Calculated properties

Calculations on trigonal KAgThCl6 (No. 163) with r²SCAN+rVV10 shifted to the HSE06 gap yield a RI (long-wavelength limit) of 1.70, an ε_inf of 2.88, an optical constant n at 589 nm of 1.72, a Δn(λ → ∞) of 0.018, a birefringence at 589 nm of 0.021 and an Abbe number of 41.

Calculations on Ga2O3 (R-3) (at 6 GPa) with PBEsol yield a low-frequency dielectric constant of 14. In experiments on Ga2O3 (C2/m) at ambient pressure, the static permittivity is 10 (approximate).

With r²SCAN, we obtain for rhombohedral Y4MgPdZn2 (No. 166) an absolute value of the nuclear quadrupole coupling constant of palladium of 68.8 MHz, a frequency of the uppermost Pd NQR line of 20.7 MHz, a Zn-site Vzz of 1.27 ×10²¹ V/m², a Zn quadrupolar asymmetry parameter ηQ of 0.00, an absolute value of the nuclear quadrupole coupling constant of zinc of 3.75 MHz and a frequency of the uppermost Zn NQR line of 1.13 MHz.

With r²SCAN, we obtain for Mn3Ni (P4/mmm) a real part of the dielectric function at 633 nm of 3.7 and an imaginary relative permittivity (2nk) at 633 nm of 13.

With r²SCAN+U, we obtain for Ba2CuF6 (Cmce) an E above hull of 0.0 meV per atom and a ρ_calc of 5.51 g/cm³.

With r²SCAN+rVV10, we obtain for tetragonal AgMn2InSe4 (No. 121) a first-neighbor distance r(Mn–Se) of 2.52 Å, a first-neighbor distance r(In–Se) of 2.59 Å and a first-neighbor distance r(Ag–Se) of 2.63 Å.

With r²SCAN, we obtain for trigonal ordered Cd0.375Zn0.625S0.625Se0.375 (No. 156) (same cell size and shape as Mg3Zn5S5Se3) (remark: without LO-TO splitting) a highest optical phonon frequency at Γ of 354 cm⁻¹.

Calculations on orthorhombic BaCu3F9 (No. 38) with r²SCAN yield a calculated band-gap energy of 0.4 eV.

Calculations on TlSe-type In0.5Ga0.5Te with HSE06 + spin-orbit coupling yield a 300 K thermoelectric power (TEP) without doping of 64 uV/K, a 600 K thermoelectric power (TEP) without doping of 25 uV/K and a 900 K thermoelectric power (TEP) without doping of -6 uV/K.

Calculations on LaCu4Ge2 (Cmmm) with r²SCAN yield a La 5d partial density of states at the Fermi level per eV per La atom of 0.49, a La 4f partial density of states at the Fermi level per eV per La atom of 0.083, a Cu 3d partial density of states at the Fermi level per eV per Cu atom of 0.096, a Ge 4s partial density of states at the Fermi level per eV per Ge atom of 0.039 and a Ge 4p partial density of states at the Fermi level per eV per Ge atom of 0.30.

With r²SCAN, we obtain for monoclinic AuPt5 (No. 12) (pressure: 16 GPa) a bulk modulus of 334 GPa.

With HSE06+D3, we obtain for monoclinic C18H10Cl2As2 (No. 14) a ρ_calc of 1.814 g/cm³, a ⟨dNN⟩ of 1.274 Å, an a-axis length of 14.46 Å, a cell length b of 7.529 Å, a lattice constant c of 7.532 Å and a β (conventional cell) of 93.69 degrees.